DFT-r2SCAN predicts that La occupying the Ti site at the junction of C49 TiSi$_{2}$(021) with Si(110) (1.19×10¹⁴ per cm²) (remark: an idealized interface; this method failed its lab check) has a shift of the electron barrier (doped less clean) of -0.03 eV. DFT-r2SCAN gives CoSi$_{2}$(001) contact to Si(001) with Co at half-monolayer coverage and tin substituted for silicon at the interface (0.84×10¹⁴ per cm²) (remark: an idealized interface; this method failed its lab check) a shift of the electron barrier (doped less clean) of -0.02 eV.